{"formula": "C2H6N4NaO4P", "sg": "C2/c", "xc": "r2SCAN+rVV10", "heat capacity at constant volume (50 K) [J/(mol K)]": 41, "heat capacity at constant volume (100 K) [J/(mol K)]": 90, "heat capacity at constant volume (200 K) [J/(mol K)]": 160, "heat capacity at constant volume (298 K) [J/(mol K)]": 212, "heat capacity at constant volume (600 K) [J/(mol K)]": 310, "heat capacity at constant volume (1000 K) [J/(mol K)]": 365}
{"formula": "La3CuAg2", "sg": "P4/mmm", "xc": "r2SCAN", "E above hull [meV/atom]": 24, "E_coh [eV per atom]": 3.78, "DOS at EF [per eV per atom]": 0.77, "band value of the electronic specific heat coefficient [mJ/(mol K²)]": 10.86, "density [g cm⁻³]": 7.25}
{"formula": "dicesium telluride (Cs2Te)", "sg": "Pnma", "xc": "r2SCAN+rVV10", "heat capacity at constant volume (50 K) [J/(mol K)]": 59.7, "heat capacity at constant volume (100 K) [J/(mol K)]": 70.5, "heat capacity at constant volume (200 K) [J/(mol K)]": 73.8, "heat capacity at constant volume (298 K) [J/(mol K)]": 74.4, "heat capacity at constant volume (600 K) [J/(mol K)]": 74.7, "heat capacity at constant volume (1000 K) [J/(mol K)]": 74.7}
{"formula": "AgBiF4", "sg": "P4/mmm", "xc": "r2SCAN, harmonic", "upper-to-lower edge frequency ratio of the lowest phonon band gap (r2SCAN, 1 if no gap)": 1, "zero-point energy (r2SCAN) [meV/atom]": 33.7, "DFT (r2SCAN) vibrational entropy at T = 298 K [J/(mol K)]": 201.6}